tetragonal Al5 Cu1 Y1 [P4/mmm] by PBEsol → wavenumber of the lowest-lying optical phonon at the Brillouin zone centre (negative if imaginary) 138.7 1/cm
TiPt6Pd [P4/mmm], +2% biaxial strain in the (001) plane by MACE-MPA-0 (machine-learned potential) (remark: without LO-TO splitting) → ω_max(Γ) 187 1/cm
orthorhombic Ca1 Mn1 O3 [Pnma], transition: Néel by HSE06 fit to orders → mean-field Néel temperature T_N from HSE06 energy mapping 98 K, θCW (HSE06, fit to magnetic configurations) -140 K, magnon bandwidth from HSE06 energy mapping 19 meV, magnon speed from a fit to HSE06 energies of magnetic configurations 6.6 km s⁻¹
CrMn6GaN2 [P4/mmm] by r²SCAN → ε2^inter(3 eV) 13, ε2^inter(5 eV) 7.8